First-principles data

When tetragonal V-W-Fe compound V4WFe (P4/mmm, no. 123) is calculated with DFT (r2SCAN), the absorption cross section per unit volume of a small sphere in water from 400 to 700 nm is 11 μm²/μm³ and the absorption cross section per unit volume of a small sphere in water from 700 to 1350 nm is 3.8 μm²/μm³.